DFT results

DFT (r2SCAN) predicts that SrErIO6 (P-31c) (remark: 4f levels left out) has a distance to the convex hull of 0.0 meV/atom, a volumetric mass density of 5.82 g/cm3 and a formation energy with SOC of -2.097 eV atom⁻¹.
r²SCAN+rVV10 predicts that Cs<sub>2</sub>TlBaBr<sub>6</sub> (No. 14) has a distance to the convex hull of 97 meV/atom, a cohesive energy of the solid of 3.24 eV atom⁻¹, a volumetric mass density of 4.46 g/cm3 and a formation energy with SOC of -1.721 eV atom⁻¹.
DFT (r2SCAN) predicts that K<sub>4</sub>PaO<sub>5</sub> (No. 2) has a distance to the convex hull of 52 meV/atom, a cohesive energy of the solid of 4.73 eV atom⁻¹, a volumetric mass density of 4.22 g/cm3 and a formation energy with SOC of -2.368 eV atom⁻¹.
r²SCAN+rVV10 gives Ra<sub>2</sub>AtBrF<sub>2</sub> (No. 99) a distance to the convex hull of 17 meV/atom, a volumetric mass density of 7.16 g/cm3 and a formation energy with SOC of -3.158 eV atom⁻¹.
r²SCAN+U gives Li3MoCl6 (P-31c) a distance to the convex hull of 10 meV/atom and a volumetric mass density of 2.67 g/cm3.
r²SCAN+rVV10 gives La<sub>3</sub>CAs (No. 63) a distance to the convex hull of 55 meV/atom, a cohesive energy of the solid of 5.50 eV atom⁻¹ and a volumetric mass density of 6.59 g/cm3.
r²SCAN+rVV10 predicts that Cs2BeGeTe4 (Fddd) has a distance to the convex hull of 34 meV/atom, a cohesive energy of the solid of 3.13 eV atom⁻¹, a volumetric mass density of 4.61 g/cm3 and a formation energy with SOC of -0.690 eV atom⁻¹.
r²SCAN+U predicts that ZnCr2SnO6 (R3) has a distance to the convex hull of 104 meV/atom, a volumetric mass density of 6.08 g/cm3 and a formation energy with SOC of -2.066 eV atom⁻¹.
r²SCAN+rVV10 predicts that C<sub>6</sub>H<sub>5</sub>N<sub>3</sub>O<sub>3</sub> (No. 14) has a distance to the convex hull of 482 meV/atom, a cohesive energy of the solid of 4.85 eV atom⁻¹ and a volumetric mass density of 1.62 g/cm3.
r²SCAN+rVV10 predicts that C<sub>14</sub>H<sub>20</sub>CoN<sub>18</sub>S<sub>2</sub> (No. 2) has a distance to the convex hull of 285 meV/atom, a cohesive energy of the solid of 4.53 eV atom⁻¹ and a volumetric mass density of 1.65 g/cm3.
r²SCAN+U predicts that CuMoF6 (P-1) has a distance to the convex hull of 0.0 meV/atom and a volumetric mass density of 4.41 g/cm3.
r²SCAN+U gives Y<sub>2</sub>MgNiO<sub>6</sub> (No. 14) a distance to the convex hull of 13 meV/atom and a volumetric mass density of 5.56 g/cm3.
r²SCAN+rVV10 predicts that K<sub>3</sub>YAc<sub>2</sub>Se<sub>6</sub> (No. 12) has a distance to the convex hull of 18 meV/atom, a cohesive energy of the solid of 4.65 eV atom⁻¹, a volumetric mass density of 4.87 g/cm3 and a formation energy with SOC of -2.064 eV atom⁻¹.
DFT (r2SCAN) gives Y<sub>6</sub>MnSi<sub>2</sub>S<sub>14</sub> (No. 143) a distance to the convex hull of 0.0 meV/atom, a cohesive energy of the solid of 5.30 eV atom⁻¹ and a volumetric mass density of 3.80 g/cm3.
DFT (r2SCAN) predicts that CuAsO4 (I41md) has a distance to the convex hull of 72 meV/atom, a cohesive energy of the solid of 3.97 eV atom⁻¹ and a volumetric mass density of 5.96 g/cm3.
r²SCAN+U+rVV10 predicts that Ni<sub>5</sub>(TeO<sub>3</sub>)<sub>4</sub>Br<sub>2</sub> (No. 15) has a distance to the convex hull of 5 meV/atom, a volumetric mass density of 5.48 g/cm3 and a formation energy with SOC of -1.130 eV atom⁻¹.
DFT (r2SCAN) predicts that CaSnIrO6 (P-31c) has a distance to the convex hull of 42 meV/atom, a cohesive energy of the solid of 4.96 eV atom⁻¹, a volumetric mass density of 6.21 g/cm3 and a formation energy with SOC of -1.687 eV atom⁻¹.
r²SCAN+rVV10 gives NpOBr (No. 166) a distance to the convex hull of 68 meV/atom, a cohesive energy of the solid of 5.94 eV atom⁻¹, a volumetric mass density of 8.08 g/cm3 and a formation energy with SOC of -2.793 eV atom⁻¹.
r²SCAN+rVV10 gives C24H20Br2N2O4 (P-1) a distance to the convex hull of 338 meV/atom, a cohesive energy of the solid of 4.99 eV atom⁻¹ and a volumetric mass density of 1.79 g/cm3.
DFT (r2SCAN) gives Ba<sub>2</sub>Cu<sub>4</sub>Te<sub>4</sub>O<sub>11</sub>Cl<sub>4</sub> (No. 2) a distance to the convex hull of 0.0 meV/atom, a cohesive energy of the solid of 4.02 eV atom⁻¹, a volumetric mass density of 5.07 g/cm3 and a formation energy with SOC of -1.409 eV atom⁻¹.
r²SCAN+U+rVV10 predicts that Tl<sub>6</sub>MnBr<sub>8</sub> (No. 225) has a distance to the convex hull of 55 meV/atom, a volumetric mass density of 5.73 g/cm3 and a formation energy with SOC of -0.899 eV atom⁻¹.
r²SCAN+U predicts that LaMoF6 (C2/m) has a distance to the convex hull of 89 meV/atom and a volumetric mass density of 5.08 g/cm3.
r²SCAN+rVV10 gives TcPoF<sub>6</sub> (No. 12) a distance to the convex hull of 130 meV/atom, a cohesive energy of the solid of 3.92 eV atom⁻¹, a volumetric mass density of 5.63 g/cm3 and a formation energy with SOC of -2.178 eV atom⁻¹.
r²SCAN+rVV10 predicts that Cs<sub>5</sub>SbO<sub>4</sub>F<sub>2</sub> (No. 38) has a distance to the convex hull of 30 meV/atom, a cohesive energy of the solid of 3.78 eV atom⁻¹, a volumetric mass density of 4.75 g/cm3 and a formation energy with SOC of -2.120 eV atom⁻¹.
DFT (r2SCAN) gives Na<sub>3</sub>Lu(CO<sub>3</sub>)<sub>3</sub> (No. 40) a distance to the convex hull of 0.0 meV/atom, a cohesive energy of the solid of 5.63 eV atom⁻¹ and a volumetric mass density of 3.83 g/cm3.
r²SCAN+rVV10 gives Na<sub>2</sub>InCl<sub>5</sub> (No. 63) a distance to the convex hull of 55 meV/atom, a cohesive energy of the solid of 3.19 eV atom⁻¹ and a volumetric mass density of 2.53 g/cm3.
r²SCAN+rVV10 predicts that C16H26Cl2N4O4Pt (P-1) has a distance to the convex hull of 294 meV/atom, a cohesive energy of the solid of 4.40 eV atom⁻¹, a volumetric mass density of 2.10 g/cm3 and a formation energy with SOC of -0.189 eV atom⁻¹.
r²SCAN+rVV10 gives AuScTe<sub>2</sub> (No. 14) a distance to the convex hull of 82 meV/atom, a cohesive energy of the solid of 4.10 eV atom⁻¹, a volumetric mass density of 7.27 g/cm3 and a formation energy with SOC of -0.838 eV atom⁻¹.
r²SCAN+U predicts that NaNi(CO<sub>3</sub>)(SO<sub>4</sub>) (No. 4) has a distance to the convex hull of 89 meV/atom and a volumetric mass density of 2.70 g/cm3.
r²SCAN+rVV10 gives Sr<sub>3</sub>CdBr<sub>6</sub>Cl<sub>2</sub> (No. 12) a distance to the convex hull of 89 meV/atom, a cohesive energy of the solid of 3.69 eV atom⁻¹ and a volumetric mass density of 3.81 g/cm3.
DFT (r2SCAN) gives Ga<sub>2</sub>Al<sub>2</sub>GeO<sub>8</sub> (No. 12) a distance to the convex hull of 23 meV/atom, a cohesive energy of the solid of 5.52 eV atom⁻¹ and a volumetric mass density of 4.81 g/cm3.
r²SCAN+U predicts that La<sub>2</sub>Cu<sub>2</sub>O<sub>5</sub> (No. 12) has a distance to the convex hull of 33 meV/atom and a volumetric mass density of 6.35 g/cm3.